Simulation summary

compound	space group	expt.	theory	result
N5WY3	P21/m, No. 11	-	PET-MAD, harmonic, on a structure that the potential relaxed and DFT didn't	upper edge divided by lower edge of the lowest-frequency gap in the phonon spectrum computed with a machine-learning force field (1 without a gap) 1.02; vibrational zero-point energy calculated with a machine learning force field 65.2 meV/atom; vibrational entropy at 298 K by a learned potential 182.7 J/(mol K)
Ag3Ge5P6	I-43m, No. 217	heat capacity = 610.4 J/(mol K) for Ag6Ge10P12 (300 K, smoothed by polynomial fit to measured data, heat flow calorimetry)	DFT-r2SCAN	molar heat capacity at constant volume at 50 K 97 J/(mol K); molar heat capacity at constant volume at 100 K 186 J/(mol K); molar heat capacity at constant volume at 200 K 280 J/(mol K); molar heat capacity at constant volume at 298 K 314 J/(mol K); molar heat capacity at constant volume at 600 K 340 J/(mol K); molar heat capacity at constant volume at 1000 K 346 J/(mol K)
Ni2PtRh	P4/mmm, No. 123	-	DFT-r2SCAN	ΔE_hull 32 meV/atom; E_coh 5.15 eV per atom; DOS at E_F 1.09 per eV per atom; bare Sommerfeld coefficient 10.28 mJ/(mol K²); ρ 13.48 g/cm3; E_form (SOC) -0.042 eV per atom
La2O5Si	C2/c, No. 15	-	DFT-r2SCAN	vib. entropy (50 K) 15.2 J/(mol K); vib. entropy (100 K) 49.6 J/(mol K); vib. entropy (200 K) 117.6 J/(mol K); vib. entropy (298 K) 172.0 J/(mol K); vib. entropy (600 K) 289.6 J/(mol K); vib. entropy (1000 K) 385.6 J/(mol K)